We ran r²SCAN+U with 1.1 eV on V on the (100) Al1 O9 V3 surface [C2/c, monoclinic] (on: cation, u: V 1.1) and found that its E$_{ad}$ of NH$_3$ on a metal(loid) cation is -1.72 eV.